First-principles data

According to r²SCAN, a neutral Na vacancy in Na2ZnS2 (Ibam) (Na-rich) has a defect formation energy of 3.23 eV.
At the HSE level, a neutral Si antisite on the Sn site in orthorhombic Si4Ge3Sn (Amm2) (vs. pure elements, 32 atoms/cell) (remark: doubtful: it includes the strain energy of another functional's geometry) shows a defect formation energy of -0.58 eV.
At the r2SCAN+SOC level, a neutral Sr vacancy in cubic SrCaGa4 (F-43m) (vs. pure elements, 48 atoms/cell) (remark: doubtful: it includes the strain energy of another functional's geometry) shows a defect formation energy of 1.60 eV.
At the r²SCAN level, a neutral Nd vacancy in orthorhombic NdNiAl4 (Cmcm) (Nd-rich) shows a defect formation energy of 3.55 eV.
At the HSE level, a neutral Ag antisite on the Au site in tetragonal AuAgIn (I4mm) (vs. pure elements, 27 atoms/cell) (remark: doubtful: it includes the strain energy of another functional's geometry) shows a defect formation energy of 0.27 eV.
At the r²SCAN level, a neutral O vacancy in delafossite copper gallium oxide (O-rich) shows a defect formation energy of 5.00 eV.
At the GGA-PBEsol level, a neutral In vacancy in tetragonal Ta2Ru3In (P4/mmm) (vs. pure elements, 24 atoms/cell) shows a defect formation energy of 1.45 eV.
According to r²SCAN, a neutral O vacancy in triclinic Na4TeO5 (P-1) (O-rich) has a defect formation energy of 3.04 eV.
At the r²SCAN level, a neutral Al vacancy in rhombohedral Sr5Al9 (R-3m) (6c position, (x, y, z) = (0, 0, 0.38), aluminum-rich environment) shows a defect formation energy of 1.37 eV.
According to r²SCAN, a neutral Mo vacancy in orthorhombic TiMoNi2Al4 (Pmm2) (vs. pure elements, 32 atoms/cell) has a defect formation energy of 1.44 eV.
According to r²SCAN, a neutral Co vacancy in orthorhombic ScZr6Co2 (Immm) (Wyckoff position 4j (0.5, 0, 0.12), Co-rich limit) has a defect formation energy of 0.85 eV.
According to HSE, a neutral Pt vacancy (next to 3 Ag and 9 Pt) in hexagonal Pt3Ag (P-6m2) (Pt-rich limit, 36-atom supercell) (remark: doubtful: it includes the strain energy of another functional's geometry) has a defect formation energy of 1.58 eV.